First-principles data

We ran r2SCAN+U on Na4NiRuO6 (C2, monoclinic) and found that its convex hull distance ΔE_hull is 25 meV/atom and its density is 4.45 g/cm3.
When Na2InVBr6 (P1, triclinic) is calculated with r2SCAN+U+rVV10, the convex hull distance ΔE_hull is 125 meV/atom and the density is 3.90 g/cm3.